DFT results

* monoclinic Pd$_2$Pt$_{12}$B$_5$ (C2/m): r²SCAN Pt–B nearest-neighbor distance 2.04 Å, Pd–B nearest-neighbor distance 2.24 Å
* MgSeO4 (Pnma): r²SCAN Se–O nearest-neighbor distance 1.63 Å, Mg–O nearest-neighbor distance 1.99 Å
* V2Rh3In (P4/mmm): r²SCAN V–Rh nearest-neighbor distance 2.58 Å, Rh–In nearest-neighbor distance 2.85 Å
* Fe2TeO6 (P42/mnm): r2SCAN+U Te–O nearest-neighbor distance 1.93 Å, Fe–O nearest-neighbor distance 2.01 Å
* orthorhombic Ti$_{11}$Co$_4$Ga$_9$ (Cmmm): r²SCAN Ti–Co nearest-neighbor distance 2.46 Å, Co–Ga nearest-neighbor distance 2.57 Å, Ti–Ga nearest-neighbor distance 2.71 Å
* monoclinic NiCu (Cm): r²SCAN Ni–Ni nearest-neighbor distance 2.44 Å, Cu–Cu nearest-neighbor distance 2.46 Å
* BaZn2 (Imma): r²SCAN Zn–Zn nearest-neighbor distance 2.69 Å, Ba–Zn nearest-neighbor distance 3.30 Å
* hexagonal GaVO$_3$ (P6$_3$/mmc): r2SCAN+U Ga–O nearest-neighbor distance 1.85 Å, V–O nearest-neighbor distance 2.08 Å
* Ni2S (C2/c): r²SCAN Ni–S nearest-neighbor distance 2.15 Å
* monoclinic Ti$_4$V$_3$Mo$_4$ (C2/m): r²SCAN V–Mo nearest-neighbor distance 2.62 Å, Ti–Mo nearest-neighbor distance 2.66 Å
* orthorhombic BaLa$_2$FeN$_4$ (Cmcm): r²SCAN Fe–N nearest-neighbor distance 1.82 Å, La–N nearest-neighbor distance 2.52 Å, Ba–N nearest-neighbor distance 2.95 Å
* tetragonal PtCu$_{15}$Au$_4$ (P4/mmm): r²SCAN Cu–Cu nearest-neighbor distance 2.59 Å, Pt–Cu nearest-neighbor distance 2.59 Å, Cu–Au nearest-neighbor distance 2.64 Å
* BaMg3Ni (Pm-3m): r²SCAN Mg–Ni nearest-neighbor distance 2.53 Å, Ba–Mg nearest-neighbor distance 3.58 Å
* tetragonal Y$_2$Rh$_5$AlB$_2$ (P4/mbm): r²SCAN Rh–B nearest-neighbor distance 2.23 Å, Rh–Al nearest-neighbor distance 2.69 Å, Y–B nearest-neighbor distance 2.71 Å
* Cs2CuCdBr6 (I4/mmm): r2SCAN+rVV10 Cu–Br nearest-neighbor distance 2.45 Å, Cd–Br nearest-neighbor distance 2.59 Å, Cs–Br nearest-neighbor distance 3.76 Å
* rhombohedral ScMoN$_2$ (R$\bar{3}$m): r²SCAN Mo–N nearest-neighbor distance 2.19 Å, Sc–N nearest-neighbor distance 2.19 Å
* tetragonal K$_3$ZnCl$_5$ (I4/mcm): r2SCAN+rVV10 Zn–Cl nearest-neighbor distance 2.25 Å, K–Cl nearest-neighbor distance 3.06 Å
* orthorhombic NaLiLu$_2$F$_8$ (Cmcm): r²SCAN Li–F nearest-neighbor distance 1.87 Å, Lu–F nearest-neighbor distance 2.16 Å, Na–F nearest-neighbor distance 2.19 Å
* tetragonal HfNiRh$_2$ (P4/mmm): r²SCAN Hf–Rh nearest-neighbor distance 2.71 Å, Ni–Rh nearest-neighbor distance 2.71 Å
* triclinic TlInGe$_2$Br$_8$ (P$\bar{1}$): r2SCAN+rVV10 Ge–Br nearest-neighbor distance 2.44 Å, In–Br nearest-neighbor distance 2.59 Å, Tl–Br nearest-neighbor distance 3.27 Å
* monoclinic InNpCl$_5$ (C2/c): r2SCAN+U Np–Cl nearest-neighbor distance 2.56 Å, In–Cl nearest-neighbor distance 3.10 Å
* hexagonal Sm$_3$FeGaS$_7$ (P6$_3$): r²SCAN Ga–S nearest-neighbor distance 2.24 Å, Fe–S nearest-neighbor distance 2.49 Å, Sm–S nearest-neighbor distance 2.81 Å
* LaY2Mg3Ir3 (Amm2): r²SCAN Mg–Ir nearest-neighbor distance 2.66 Å, Y–Ir nearest-neighbor distance 2.96 Å, La–Ir nearest-neighbor distance 3.03 Å
* C14H12N4O5 (P-1): r2SCAN+rVV10 H–N nearest-neighbor distance 1.02 Å, C–H nearest-neighbor distance 1.08 Å, O–N nearest-neighbor distance 1.23 Å, C–N nearest-neighbor distance 1.29 Å, C–O nearest-neighbor distance 1.35 Å, C–C nearest-neighbor distance 1.37 Å
* hR24-tungsten triboride: r²SCAN B–B nearest-neighbor distance 1.71 Å, W–B nearest-neighbor distance 2.33 Å
* LaPtO3 (Pbcm): r²SCAN Pt–O nearest-neighbor distance 1.95 Å, La–O nearest-neighbor distance 2.43 Å
* triclinic C$_8$H$_5$F$_3$N$_2$O (P$\bar{1}$): r2SCAN+rVV10 H–N nearest-neighbor distance 1.04 Å, C–H nearest-neighbor distance 1.08 Å, C–N nearest-neighbor distance 1.16 Å, C–O nearest-neighbor distance 1.24 Å, C–F nearest-neighbor distance 1.34 Å, C–C nearest-neighbor distance 1.38 Å
* orthorhombic Ca$_5$Sn$_4$ (Pnma): r²SCAN Sn–Sn nearest-neighbor distance 2.86 Å, Ca–Sn nearest-neighbor distance 3.17 Å
* rhombohedral Bi$_2$CoAlO$_6$ (R3): r2SCAN+U Al–O nearest-neighbor distance 1.88 Å, Co–O nearest-neighbor distance 1.92 Å, Bi–O nearest-neighbor distance 2.31 Å
* monoclinic K$_2$Cu$_2$NpS$_4$ (C2/m): r²SCAN Cu–S nearest-neighbor distance 2.32 Å, Np–S nearest-neighbor distance 2.70 Å, K–S nearest-neighbor distance 3.20 Å
* tetragonal Y$_5$Zn$_4$Al (P4/mmm): r²SCAN Y–Zn nearest-neighbor distance 3.08 Å, Y–Al nearest-neighbor distance 3.13 Å
* tetragonal MnCo$_2$InN (P4/mmm): r²SCAN Co–N nearest-neighbor distance 1.94 Å, Mn–N nearest-neighbor distance 1.95 Å, Mn–In nearest-neighbor distance 2.75 Å